Computed values

Within r2SCAN, Ba₄MgAg₃ [Pmm2, #25] is found to have a second-order elastic constant C11 of 28.8 GPa, a second-order elastic constant C12 of 16.5 GPa, a second-order elastic constant C13 of 15.1 GPa, a second-order elastic constant C22 of 33.4 GPa, a second-order elastic constant C23 of 16.5 GPa and a second-order elastic constant C33 of 23.3 GPa.
Tl2ZnMnBr6 [I4] was studied in r²SCAN+U+rVV10 shifted to the HSE06 gap, where its n⊥c (λ = 589 nm) equals 2.22 and its refractive index n in the crystallographic c direction at λ = 589 nm equals 2.18.